According to r²SCAN, Ga₅PdPa (space group P4/mmm, no. 123) has a volume of 18.4 Å³ per atom.
According to r2SCAN+rVV10, CrSbS₄ (space group C2/m, no. 12) (temp. 600 K) has a lattice thermal conductivity of 8.7 W/(m K), an isotopically pure lattice thermal conductivity of 8.8 W/(m K), a lattice thermal conductivity in 100 nm grains of 5.6 W/(m K), a lattice thermal diffusivity of 4.6 mm²/s, an isochoric heat capacity of 1.91 MJ/(m³ K) and a heat capacity weighted anharmonic linewidth percent of frequency of 1.7.
At the r2SCAN with HSE06 band edges level, interstitial S in Dy₂OS₂ (space group P2₁/c, no. 14) (at the chemical potential limit most favorable to the defect) (remark: further charges may be stable) shows a formation energy with Fermi level in mid gap of 1.46 eV.
According to HSE06 + spin-orbit coupling, positive charge carriers (holes) in orthorhombic GaScSr₂O₅ has a Seebeck coefficient at 900 K (doping 1e+18 per cm³) of 741 μV/K, a Seebeck coefficient at 900 K (doping 1e+19 per cm³) of 542 μV/K, a Seebeck coefficient at 900 K (doping 1e+20 per cm³) of 345 μV/K and a Seebeck coefficient at 900 K (doping 1e+21 per cm³) of 153 μV/K.
At the r²SCAN level, CoPd2Pt (space group P4mm) shows a plasma frequency of 6.67 eV, a rms Fermi velocity of 5.27 ×10⁵ m/s, a resistivity times mean free path of 6.73 ×10⁻¹⁶ Ω m², a lowest plasma frequency of 5.32 eV, a highest plasma frequency of 7.25 eV and a resistivity times mean free path along best axis of 5.57 ×10⁻¹⁶ Ω m².
At the r2SCAN+rVV10 with HSE06 band edges level, a N-on-S substitution in Al₂MgS₄ (space group R3̄m, no. 166) (6c site (0, 0, 0.12), most favorable growth conditions for this defect) (remark: further charges may be stable) shows a formation energy with Fermi level at valence band top (charge 0) of 2.11 eV and a formation energy with Fermi level at valence band top (charge -1) of 2.71 eV.
At the r²SCAN level, CuPd₅Ni₄ (space group P4/mmm, no. 123) shows a states at the Fermi level per eV per atom of its element (Ni 3d) of 1.66, a states at the Fermi level per eV per atom of its element (Pd 4d) of 0.66 and a states at the Fermi level per eV per atom of its element (Cu 3d) of 0.21.
According to r²SCAN, Rh₂IrTi₃ (space group P4/mmm, no. 123) has a formation energy of -0.85 eV per atom.
According to r²SCAN, CoFeRbAs₂ (space group I4̄m2, no. 119) has a magnetic moment of 0.00 μB per atom.
At the r²SCAN level, CdRuLa₄ (space group F4̄3m, no. 216) shows a plasma frequency of 1.45 eV, a rms Fermi velocity of 1.52 ×10⁵ m/s and a resistivity times mean free path of 38.5 ×10⁻¹⁶ Ω m².
According to r²SCAN, HfSrGeO₅ (space group C2/c, no. 15) has an elastic constant (C46) of 26.7 GPa.
According to HISS+SOC, La₃H₃I₂ClBr₃ (space group Cm, no. 8) has a calculated smallest direct gap of 4.910 eV.